At the r2SCAN level, monoclinic Y4Sc3S8 (No. 12) shows a unit cell volume of 629.1 Å³, a number of atoms in the cell of 30 and a volume per atom of 20.97 Å³.
At the r2SCAN level, tetragonal Zr2TiAgC (No. 123) shows a unit cell volume (Z = 1) of 86.55 Å³ and a volume per atom of 17.31 Å³.
At the PBE level, TaMo (Pm-3m) shows a conventional cell volume (Z = 1) of 33.71 Å³ and a volume per atom of 16.85 Å³.
According to PBEsol, orthorhombic SrAuSb (No. 38) has a unit cell volume (Z = 2) of 166.7 Å³.
According to vdW-DF-cx, hexagonal YAuGe (No. 186) has a conventional cell volume (Z = 2) of 122.4 Å³.
According to rVV10, monoclinic Zr2NbSe6 (No. 12) has a volume of the conventional unit cell (Z = 2) of 457.4 Å³.
According to SevenNet-l3i5 (machine-learned potential), MgZn2O3 (I-4m2) has a cell volume of 148.0 Å³, a number of atoms in the cell of 12 and a volume per atom of 12.34 Å³.
At the MS-B86bl level, Cu2GaAlS4 (I-4) shows a cell volume of 300.5 Å³ and a number of formula units Z of 2.
According to PBEsol, trigonal Au2SnBi (No. 156) has a unit-cell volume of 382.3 Å³, a number of formula units Z of 4 and a volume per atom of 23.89 Å³.
According to r²SCAN+U, triclinic La4MgTi3O12 (No. 2) has a cell volume V of 248.8 Å³ and a number of atoms in the cell of 20.
At the PBEsol level, In3Al2P2N2As (Pm) shows a volume of the unit cell of 386.7 Å³ and a number of atoms in the cell of 20.
At the PBEsol+D3 level, orthorhombic ordered CaMg0.5Cd0.5NI (No. 35) shows a unit-cell volume of 401.5 Å³ and a number of atoms in the cell of 16.
According to SCAN, Mg2TaSb3O12 (Cmm2) has a unit cell volume (36 atoms) of 403.6 Å³ and a volume per atom of 11.21 Å³.
At the PBEsol level, PtTe3 (P4/mmm) shows a cell volume V of 100.7 Å³ and a number of atoms in the cell of 4.
At the optB86b-vdW level, dimorphite (tetraarsenic trisulfide) shows a unit cell volume of 728.3 Å³ and a number of formula units Z of 4.
According to r2SCAN, orthorhombic Mn5Co6Ge (No. 71) has a unit cell volume of 275.5 Å³, a number of formula units Z of 2 and a volume per atom of 11.48 Å³.
At the r²SCAN+rVV10 level, hexagonal BaPo (barium polonide) (No. 194) shows a unit cell volume (Z = 4) of 367.8 Å³ and a volume per atom of 45.98 Å³.
According to MACE-MPA-0 (machine-learned potential), orthorhombic NiGe (Pnma) has a cell volume (8 atoms) of 109.7 Å³.
According to MACE-MPA-0 (machine-learned potential), CdTiO3 (Pmc21) has a cell volume (20 atoms) of 228.6 Å³ and a volume per atom of 11.43 Å³.
According to OFR2, orthorhombic Zr2Mo (No. 69) has a unit-cell volume of 238.2 Å³ and a number of atoms in the cell of 12.
At the BEEF-vdW level, TaNb2SiC4 (P3m1) shows a volume of the unit cell (8 atoms) of 106.6 Å³.
According to PET-OMat-S (machine-learned potential), orthorhombic Cd3SSeTe (No. 44) has a unit cell volume of 367.2 Å³ and a number of formula units Z of 2.
According to r2SCAN, NaLi3F4 (R-3m) has a unit cell volume (hexagonal axes) of 214.8 Å³, a number of formula units Z of 3 and a volume per atom of 8.950 Å³.
At the r²SCANh level, SnSi3 (R-3m) shows a unit cell volume (hexagonal axes, 24 atoms) of 561.4 Å³.
At the r2SCAN level, rhombohedral Hf3TiN4 (No. 166) shows a unit cell volume (hexagonal axes) of 266.4 Å³ and a number of formula units Z of 3.
According to r2SCAN, orthorhombic Pb3CdS4 (No. 47) has a unit cell volume (Z = 1) of 200.6 Å³.
At the HSE06+D3 level, monoclinic ZrNF (zirconium nitride fluoride) (No. 14) shows a volume of the unit cell of 147.6 Å³ and a number of formula units Z of 4.
According to r2SCAN, monoclinic In3GaN4 (No. 6) has a unit-cell volume of 115.7 Å³ and a number of formula units Z of 1.
At the r2SCAN level, cubic NiPd3Cu4 (No. 229) shows a volume of the conventional unit cell (Z = 2) of 204.0 Å³.
According to HSE06, orthorhombic silicon disulfide has a conventional cell volume of 381.7 Å³ and a number of formula units Z of 4.
At the rev-vdW-DF2 level, L12 Pd3Au shows a unit cell volume (4 atoms) of 62.44 Å³.
According to r2SCAN, pyrargyrite (silver thioantimonite) (No. 161) has a unit cell volume (hexagonal axes) of 958.4 Å³ and a number of formula units Z of 6.